Crystal; Symmetry; Theory; Result
orthorhombic Ca₅P₉; No. 43; r2SCAN meta-GGA; "P 3p orbital occupancy per atom 4.0; mean energy of the filled phosphorus 3p states measured from the Fermi level -3.48 eV"
TmMoO4Br; P-1; r2SCAN meta-GGA; "Br 4p orbital occupancy per atom 5.4; Br 4p-band center vs. VBM (occupied states) -1.32 eV"
tetragonal Y₂Pt₄ZnSi₃; No. 115; r2SCAN meta-GGA; "Si 3p orbital occupancy per atom 3.0; mean energy of the filled silicon 3p states measured from the Fermi level -4.20 eV"
orthorhombic SrGa₂Sn₄; No. 65; r2SCAN meta-GGA; "Sn 5p orbital occupancy per atom 2.4; mean energy of the filled tin 5p states measured from the Fermi level -2.84 eV"